First-principles data

Q: What does MACE-MPA-0 (machine-learned potential) give for LiLuSTe (P3m1)?
A: The compression modulus is 40 GPa.

Q: What does r²SCAN give for Sc2SbSe (P-6m2)?
A: The compression modulus is 75 GPa.

Task: estimate the r²SCAN result for W2MoSi6 (C222).
Answer: compression modulus 232 GPa

Task: estimate the r²SCAN result for Pb4Zn2Si3O11(SO4) (P21).
Answer: compression modulus 54 GPa

Q: What does r2SCAN+U give for CuNi3O4 (Cmmm)?
A: The compression modulus is 195 GPa.

Task: estimate the r²SCAN result for Pu2F5 (C2/c).
Answer: compression modulus 91 GPa

Q: What does r²SCAN give for La6Ir2O (P21/c)?
A: The compression modulus is 53 GPa.

Task: estimate the r²SCAN result for Sr2BeSi2O7 (C2/c).
Answer: compression modulus 103 GPa

Q: What does PET-MAD-S 1.6 (machine-learned potential) give for LuCuIn3 (I4mm)?
A: The compression modulus is 72 GPa.

Task: estimate the r²SCAN result for TlAuS2 (P4/mbm).
Answer: compression modulus 33 GPa

Q: What does r2SCAN+rVV10 give for YCu2Te3 (C2/m)?
A: The compression modulus is 38 GPa.

Task: estimate the r²SCAN result for ScMnGa2 (Cmcm).
Answer: compression modulus 90 GPa

Q: What does r2SCAN+U give for CaLa3Co2O8 (Cm)?
A: The compression modulus is 140 GPa.

Task: estimate the r²SCAN result for Ta6W5Ir (Immm).
Answer: compression modulus 267 GPa

Q: What does r²SCAN give for CaBi(BO3)2 (R-3)?
A: The compression modulus is 105 GPa.

Task: estimate the r²SCAN result for CuMgCr4Se8 (F-43m).
Answer: compression modulus 74 GPa